First-principles data

- monoclinic Cs2SrCo3F12 (space group C2/m, no. 12): r²SCAN+U E above hull 14 meV atom⁻¹, density 4.33 g cm⁻³
- Y2Co2SiC (space group Immm): PBEsol+DMFT at 600 K with a fixed double counting relative DMFT spectral weight of the magnetic ions at the poorer gap edge (taken as 0 for no gap or a gap set by a wide band) 0.00 %
- tetragonal YSc2InO (space group P4/mmm, no. 123), (101) facet, terminated by a half-occupied layer of YSc, with ScInO beneath: r²SCAN outward displacement of the outermost Y atoms relative to the slab centre 0.08 Å, outward displacement of the outermost Sc atoms relative to the slab centre -0.17 Å
- monoclinic Co3Ni6Pt (space group P21/m, no. 11): r²SCAN magnitude of the spin contribution to the cobalt magnetic moment in the presence of SOC 2.09 μB, magnitude of the spin contribution to the nickel magnetic moment in the presence of SOC 0.82 μB, magnitude of the spin contribution to the platinum magnetic moment in the presence of SOC 0.37 μB, total spin moment (SOC included) 10.73 μB per formula unit
- orthorhombic MgCoSiO4 (space group Pnma, no. 62): HSE electronic contribution to the dielectric constant 3.07, index of refraction 1.75, optical anisotropy Δn 0.016, sub-bandgap reflectance 0.075, electronic polarizability 7.14 Å³ per formula unit
- BaSrZn2O2Se2 (space group P3m1), Li on Sr's site: DD-RSH-CAM (remark: further charges may be stable) (0/-) CTL above the VBM 1.46 eV, (0/-) CTL below the CBM 2.55 eV
- AlP3O9 (space group P-3c1): r²SCAN basal-plane hole effective mass 31 m0, m_h* (∥ c) 1.9 m0
- monoclinic Ga3AlN3As (space group Pm, no. 6), (001) plane strained biaxially by +2.4%, remaining dimensions unchanged: GGA-PBEsol frequency of the lowest Γ-point optical mode (negative values denote imaginary frequencies) 69.64 cm^-1